DFT results

Task: estimate the r2SCAN+rVV10 result for trigonal Sn$_2$PoS$_6$ [P$\bar{3}$1m].
Answer: hole eff. mass (ab plane) 1.6 m₀ and effective mass of holes in the c direction 1.2 m₀

Q: What does r²SCAN give for trigonal RbNaHgF$_6$ [P312]?
A: The hole eff. mass (ab plane) is 37 m₀ and the effective mass of holes in the c direction is 28 m₀.

Q: What does r²SCAN give for trigonal AcRhPuO$_6$ [P312]?
A: The hole eff. mass (ab plane) is 4.1 m₀ and the effective mass of holes in the c direction is 8.2 m₀.

Q: What does r2SCAN+rVV10 give for monoclinic TlAsBr$_3$ [C2/m]?
A: The hole mass 8° off the a-axis is 0.75 m₀, the effective mass of holes in the b direction is 1.0 m₀ and the hole effective mass at 8° from the c* axis is 3.8 m₀.